Computed values

| compound | symmetry | functional | remark | result |
|---|---|---|---|---|
| Ag2 Ca1 F8 Si1 | P2/m | r2SCAN | has imaginary modes; without LO-TO splitting | highest phonon wavenumber at q = 0 (without LO–TO splitting) 753 cm⁻¹ |
| F8 Hf1 Li2 Na1 | I-4 | r2SCAN | - | minimum Li–F interatomic distance 1.87 Å; minimum Hf–F interatomic distance 2.06 Å; minimum Na–F interatomic distance 2.32 Å |
| Ag2 Ca3 Mg7 | R-3m | r2SCAN | - | avg. Bader vol. (Ca) 17.9 Å^3; avg. Bader vol. (Mg) 21.5 Å^3; avg. Bader vol. (Ag) 51.8 Å^3 |
| Au1 Rb1 S3 | C2/c | r²SCAN+rVV10 | - | n(Rb 4p) per atom summed over filled states 6.0; mean energy of the filled rubidium 4p states measured from the valence band edge -10.58 eV; n(Au 5d) per atom summed over filled states 9.6; mean energy of the filled gold 5d states measured from the valence band edge -3.15 eV; n(S 3p) per atom summed over filled states 4.4; mean energy of the filled sulfur 3p states measured from the valence band edge -3.14 eV |